First-principles data

Within r2SCAN meta-GGA, uranium iridium silicide (UIrSi) (space group Pnma, no. 62) is found to have an elastic constant C11 of 200 GPa, an elastic constant C12 of 100 GPa, an elastic constant C13 of 125 GPa, an elastic constant C22 of 268 GPa, an elastic constant C23 of 156 GPa and an elastic constant C33 of 255 GPa.
the Sc-Mg-Ag compound Sc3Mg2Ag3 (space group Immm, no. 71) was studied in r2SCAN meta-GGA, where its elastic constant C11 equals 99.5 GPa, its elastic constant C12 equals 54.6 GPa, its elastic constant C13 equals 62.3 GPa, its elastic constant C22 equals 132 GPa, its elastic constant C23 equals 25.1 GPa and its elastic constant C33 equals 112 GPa.
zirconium platinum arsenide (Zr3Pt3As4) (space group I-43d, no. 220) was studied in r2SCAN meta-GGA, where its elastic constant C11 equals 231 GPa, its elastic constant C12 equals 114 GPa and its elastic constant C44 equals 37.2 GPa.
Within r2SCAN+rVV10, NaSCN·2H2O (space group P-1, no. 2) is found to have an elastic constant C45 of 0.9 GPa, an elastic constant C46 of 0.9 GPa and an elastic constant C56 of 0.7 GPa.
the Mg-Zr-Zn compound Mg2Zr2Zn (space group I4/mmm, no. 139) was studied in r2SCAN meta-GGA, where its elastic constant C11 equals 101 GPa, its elastic constant C12 equals 55.5 GPa, its elastic constant C13 equals 51.3 GPa, its elastic constant C33 equals 82.6 GPa, its elastic constant C44 equals 61.9 GPa and its elastic constant C66 equals 38.9 GPa.
Within r2SCAN+rVV10, strontium silver tin selenide (SrAg2SnSe4) (space group I222, no. 23) is found to have an elastic constant C11 of 92.0 GPa, an elastic constant C12 of 38.7 GPa, an elastic constant C13 of 30.8 GPa, an elastic constant C22 of 46.0 GPa, an elastic constant C23 of 28.2 GPa and an elastic constant C33 of 48.9 GPa.
Ba7Hf(BO3)6 (space group R-3, no. 148) was studied in r2SCAN meta-GGA, where its elastic constant C15 equals 1.4 GPa.
Within r2SCAN meta-GGA, the Y-Sc-Pt compound Y3Sc4Pt4 (space group Immm, no. 71) is found to have an elastic constant C11 of 129 GPa, an elastic constant C12 of 87.4 GPa, an elastic constant C13 of 92.8 GPa, an elastic constant C22 of 112 GPa, an elastic constant C23 of 80.3 GPa and an elastic constant C33 of 141 GPa.